Simulation summary

Q: What does DFT-r2SCAN give for ScCs3Se3 (C2/m)?
A: The unit-cell volume is 1190 Å³ and the number of formula units Z is 4.

Q: What does r2SCAN+D3(BJ) give for AgSe2NbO7 (Cmcm)?
A: The conventional cell volume is 605.3 Å³ and the number of atoms in the cell is 44.

Task: estimate the DFT (LDA) result for wurtzite ZnTe (P63mc).
Answer: unit-cell volume 111.0 Å³, number of formula units Z 2 and volume per atom 27.75 Å³

Task: estimate the r2SCAN+rVV10 result for EuCO3 (P21/m).
Answer: conventional cell volume (10 atoms) 128.2 Å³ and volume per atom 12.82 Å³

Q: What does PBE+D3(BJ) give for AuO4I (I-42m) (remark: doubtful)?
A: The unit-cell volume (12 atoms) is 192.5 Å³.

Task: estimate the DFT-PBEsol result for Cu8SeO3 (F-43m).
Answer: unit cell volume (Z = 4) 715.0 Å³

Q: What does SCAN+rVV10 give for ordered GaSe0.25S0.75 (Cm)?
A: The unit-cell volume (16 atoms) is 357.2 Å³ and the volume per atom is 22.33 Å³.

Q: What does DFT-r2SCAN give for Ga2Pd3Mg (P4/mmm)?
A: The conventional cell volume is 89.82 Å³ and the number of formula units Z is 1.

Task: estimate the PBE+D3(BJ) result for WNbS2Se2 (P-6m2).
Answer: volume of the conventional unit cell (6 atoms) 114.8 Å³

Task: estimate the DFT-r2SCAN result for V2ZnO6 (Cmce).
Answer: volume of the unit cell 1257 Å³, number of formula units Z 12 and volume per atom 11.64 Å³

Q: What does DFT-r2SCAN give for BaLi2SiO4 (P63cm)?
A: The unit cell volume is 601.4 Å³ and the number of atoms in the cell is 48.

Q: What does r2SCAN+rVV10 give for L-SbOF?
A: The unit cell volume is 197.8 Å³ and the number of atoms in the cell is 12.